Calculated properties

- BaNi3Zn2 in P6/mmm: r²SCAN abs. cross section per particle volume (small sphere in water, 400–700 nm) 20 μm²/μm³, abs. cross section per particle volume (small sphere in water, 700–1350 nm) 5.1 μm²/μm³
- SrPd2In in Pmma, orthorhombic: r²SCAN abs. cross section per particle volume (small sphere in water, 400–700 nm) 24 μm²/μm³, abs. cross section per particle volume (small sphere in water, 700–1350 nm) 5.8 μm²/μm³